Computed values

Within derived from HSE06 and from an estimate of the branch point (r²SCAN+rVV10), Sr5Cd3Sb3F7 [P4/nmm] is found to have a shifted BPE referenced to the top of the valence band of -0.68 eV.